| Compound | Symmetry | Functional | Result |
|---|---|---|---|
| La3YIr8 | No. 160 | r2SCAN | energy above the hull (EAH) 15 meV per atom; atomisation energy per atom 6.86 eV atom⁻¹; DOS(E_F) 0.35 per eV per atom; unenhanced Sommerfeld coefficient γ 9.8 mJ/(mol K²); calculated density 15.07 g/cc; ΔE_f with SOC -0.787 eV atom⁻¹ |
| Zr3TiIn2C2 | No. 156 | PBEsol+DMFT | linear specific heat coefficient γ 5.360 mJ/(mol K²) |
| double perovskite Sr2AlTaO6 | No. 225 | r2SCAN | vibrational entropy at 50 K 12 J/(mol K); vibrational entropy at 100 K 51 J/(mol K); vibrational entropy at 200 K 134 J/(mol K); vibrational entropy at 298 K 203 J/(mol K); vibrational entropy at 600 K 354 J/(mol K); vibrational entropy at 1000 K 475 J/(mol K) |
| Th2SeI2 | No. 166 | PBEsol, harmonic | PBEsol first phonon gap edge ratio (upper/lower, 1 if gapless) 1.18; phonon zero-point energy (ZPE) with the PBEsol functional 20.3 meV per atom; S_vib (298 K, PBEsol) 230.5 J/(mol K) |